DFT results

Within HSE, F on S's site in SnS2 (Fd-3m) (remark: further charges may be stable) is found to have a transition level above valence band (+1/0) of 2.03 eV and a transition level below conduction band (+1/0) of 0.04 eV. Substitutional cobalt on the copper site (Co_{Cu}) in β-BaCu4S3 (Wyck. 8f, x/a = 0, y/b = 0.5, z/c = 0.13) was studied in r2SCAN with HSE06 band edges (remark: The perfect crystal gains by a distortion that a defect or a carrier set off in another calculation, so it is probably unstable at 0 K, and these numbers are for the undistorted form), where its transition level above valence band (+1/0) equals 0.47 eV and its transition level below conduction band (+1/0) equals 0.41 eV. H vacancy in C4H6N7NaO2 (P21/c) (site 4e at 0.49 0.59 0.25) was studied in HSE, where its transition level above valence band (+1/0) equals 2.90 eV, its transition level below conduction band (+1/0) equals 2.13 eV, its transition level above valence band (0/-1) equals 4.37 eV and its transition level below conduction band (0/-1) equals 0.66 eV. Within r²SCAN, Se on O's site in amorphous ZrO2 (mean over sites) (remark: the same calculation in HSE06 failed its lab check; a learned potential made the glass) is found to have a transition level above valence band (+2/+1) of 1.89 eV, a transition level above valence band (+1/0) of 1.23 eV, a transition level above valence band (0/-1) of 3.71 eV and a transition level above valence band (+2/0) of 1.56 eV. Within r2SCAN with HSE06 band edges, a sulfur-site vacancy (V_{S}) in CuInMg2S4 (I-42m) is found to have a transition level above valence band (+2/0) of 0.66 eV, a transition level below conduction band (+2/0) of 1.74 eV, a transition level above valence band (0/-2) of 2.33 eV and a transition level below conduction band (0/-2) of 0.07 eV. The complex formed by substitutional strontium on the hafnium site and substitutional yttrium on the zirconium site (Sr_{Hf}–Y_{Zr}) in HfO4Zr (Pc) (ordered alloy phase) was studied in r²SCAN, where its transition level above valence band (-1/-3) equals 0.53 eV. Within HSE, an oxygen-site vacancy (V_{O}) in AgNa3O2 (Ibam) (remark: further charges may be stable) is found to have a transition level above valence band (+1/0) of 0.85 eV and a transition level below conduction band (+1/0) of 1.43 eV. Substitutional zirconium on the scandium site (Zr_{Sc}) in GaSc3Te6 (Cmc2_1) (Wyckoff position 4a (0, 0.09, 0)) was studied in DD-RSH-CAM (remark: further charges may be stable), where its transition level above valence band (+1/0) equals 1.02 eV and its transition level below conduction band (+1/0) equals 0.03 eV. A native sodium interstitial (Na_{i}) in NaSe2Sm (R-3m) was studied in DD-RSH-CAM (remark: 4f levels left out), where its transition level above valence band (+1/0) equals 2.97 eV and its transition level below conduction band (+1/0) equals 0.04 eV. Within HSE, a native hafnium interstitial (Hf_{i}) in Hf3O8Zr (P-1) is found to have a transition level above valence band (+1/0) of 4.60 eV, a transition level below conduction band (+1/0) of 0.91 eV, a transition level above valence band (0/-1) of 5.05 eV, a transition level below conduction band (0/-1) of 0.46 eV, a transition level above valence band (-1/-2) of 5.21 eV and a transition level below conduction band (-1/-2) of 0.31 eV. A native calcium interstitial (Ca_{i}) in Ca4NiO6 (R-3c) was studied in HSE (remark: further charges may be stable), where its transition level above valence band (+2/+1) equals 1.47 eV and its transition level below conduction band (+2/+1) equals 1.57 eV. Substitutional oxygen on the arsenic site (O_{As}) in As2MgSr2 (Cmc2_1) (Wyckoff position 4a (0, 0.17, 0.73)) was studied in HSE, where its transition level above valence band (+1/0) equals 1.41 eV, its transition level below conduction band (+1/0) equals 0.43 eV, its transition level above valence band (0/-1) equals 1.73 eV and its transition level below conduction band (0/-1) equals 0.12 eV. Substitutional aluminum on the silicon site (Al_{Si}) in pseudocubic P4Si3 (P-43m) was studied in r2SCAN with HSE06 band edges, where its transition level above valence band (0/-1) equals 0.04 eV and its transition level below conduction band (0/-1) equals 0.98 eV. Li on Hg's site in MgHgCd2S4 (I-42m) was studied in r2SCAN+rVV10 with HSE06 band edges (remark: further charges may be stable), where its transition level above valence band (0/-1) equals 0.30 eV and its transition level below conduction band (0/-1) equals 1.92 eV. Within r2SCAN with HSE06 band edges, substitutional aluminum on the zinc site (Al_{Zn}) in alpha-As2BaZn2 (Pnma) (4c lattice site at (0.05, 0.25, 0.62) in reduced coordinates) (remark: further charges may be stable) is found to have a transition level above valence band (+1/0) of 0.77 eV and a transition level below conduction band (+1/0) of 0.01 eV. Substitutional promethium on the cadmium site (Pm_{Cd}) in CdS2Zn (Pna2_1) was studied in r2SCAN with HSE06 band edges (remark: 4f levels left out), where its transition level above valence band (+1/0) equals 2.65 eV and its transition level below conduction band (+1/0) equals 0.03 eV. Substitutional zirconium on the yttrium site (Zr_{Y}) in O4SrY2 (Cmcm) was studied in DD-RSH-CAM (remark: further charges may be stable), where its transition level above valence band (+1/0) equals 5.61 eV and its transition level below conduction band (+1/0) equals 0.55 eV. An antimony-site vacancy (V_{Sb}) in Au3S3Sb (R3c) was studied in r2SCAN with HSE06 band edges, where its transition level above valence band (-1/-2) equals 1.32 eV, its transition level below conduction band (-1/-2) equals 0.69 eV, its transition level above valence band (-2/-3) equals 1.36 eV and its transition level below conduction band (-2/-3) equals 0.64 eV. Se vacancy in Bi3SbSe6 (P21/m) (site 2e at 0.03 0.25 0.89) was studied in r2SCAN+rVV10 with HSE06 band edges (remark: further charges may be stable), where its transition level above valence band (+2/0) equals 0.82 eV and its transition level below conduction band (+2/0) equals 0.34 eV. A sulfur-site vacancy (V_{S}) in 2H-MoSSe (P6_3mc) was studied in DD-RSH-CAM, where its transition level above valence band (0/-1) equals 0.91 eV and its transition level below conduction band (0/-1) equals 0.43 eV. Within r2SCAN with HSE06 band edges, substitutional zinc on the copper site (Zn_{Cu}) in Cu2O4W (P-1) (2i position, fractional coordinates 0.22, 0.7, 0.4) is found to have a transition level above valence band (+1/0) of 1.58 eV, a transition level below conduction band (+1/0) of 0.76 eV, a transition level above valence band (0/-1) of 2.06 eV and a transition level below conduction band (0/-1) of 0.27 eV. An oxygen-site vacancy (V_{O}) in B10CaH4Li4O20 (Pnc2) (4c lattice site at (0.39, 0.09, 0.06) in reduced coordinates) was studied in DD-RSH-CAM (remark: further charges may be stable), where its transition level above valence band (+2/0) equals 5.16 eV and its transition level below conduction band (+2/0) equals 4.46 eV. Within DD-RSH-CAM, interstitial H in ilmenite-type ZnGeO3 (R-3) is found to have a transition level above valence band (+1/0) of 5.82 eV and a transition level below conduction band (+1/0) of 0.02 eV. Within PBE0, substitutional carbon on the oxygen site (C_{O}) in rutile O2Sn (remark: C_O(+4) may not be converged; the host may rearrange around C_O(+4)) is found to have a transition level above valence band (+4/+2) of 1.85 eV. Substitutional chlorine on the sulfur site (Cl_{S}) in 2H-MoS2 (P6_3/mmc) was studied in HSE, where its transition level above valence band (+1/0) equals 0.89 eV and its transition level below conduction band (+1/0) equals 0.55 eV. Substitutional tellurium on the antimony site (Te_{Sb}) in RhS3Sb (Pnma) was studied in r2SCAN with HSE06 band edges (remark: further charges may be stable), where its transition level above valence band (+1/-1) equals 0.68 eV and its transition level below conduction band (+1/-1) equals 0.57 eV. Measurements on Ge (Fd-3m) find a defect level above the valence band of 0.0102 eV (for Al, acceptor, ionization energy). Measurements on Ge (diamond, Fd-3m) find a defect level above the valence band of 0.0102 eV (for Al, acceptor). Within HSE, substitutional aluminum (Al_{Ge}) in lonsdaleite Ge is found to have a transition level above valence band (0/-1) of 0.02 eV and a transition level below conduction band (0/-1) of 0.37 eV. Within DD-RSH-CAM, a silver-site vacancy (V_{Ag}) in AgIn3P2Se2 (P-4m2) is found to have a transition level above valence band (+1/0) of 0.02 eV, a transition level below conduction band (+1/0) of 1.14 eV, a transition level above valence band (0/-1) of 0.07 eV and a transition level below conduction band (0/-1) of 1.09 eV. Within HSE, O vacancy in CaZrV2O8 (I-4m2) (site 8i at 0.32 0 0.06) (remark: further charges may be stable) is found to have a transition level above valence band (+2/+1) of 2.73 eV and a transition level below conduction band (+2/+1) of 1.25 eV. Substitutional lithium on the cadmium site (Li_{Cd}) in CdSe5Zn4 (I-4m2) was studied in HSE (remark: further charges may be stable), where its transition level above valence band (0/-1) equals 0.08 eV and its transition level below conduction band (0/-1) equals 2.03 eV. Sb on Si's site next to Te on Si's site in diamond cubic Si (Fd-3m) was studied in HSE, where its transition level above valence band (+3/+2) equals 0.08 eV, its transition level below conduction band (+3/+2) equals 1.06 eV, its transition level above valence band (+2/+1) equals 0.25 eV, its transition level below conduction band (+2/+1) equals 0.90 eV, its transition level above valence band (+1/0) equals 1.06 eV and its transition level below conduction band (+1/0) equals 0.08 eV. Substitutional aluminum on the zinc site (Al_{Zn}) in O9V2Zn4 (P2_1) (Wyckoff position 2a (0.28, 0.7, 0.39)) was studied in r2SCAN with HSE06 band edges (remark: further charges may be stable), where its transition level above valence band (+1/0) equals 2.96 eV and its transition level below conduction band (+1/0) equals 1.03 eV.